Computed values

Compound  Space group  Case  Theory  Mean isomer shift δ with respect to EuF3 [mm/s]
Eu(CO3)F  No. 5  151Eu Mössbauer spectroscopy  DFT (r2SCAN)  -1.0
Eu3Pd2  R-3  151Eu Mössbauer spectrum  DFT (r2SCAN)  -5.1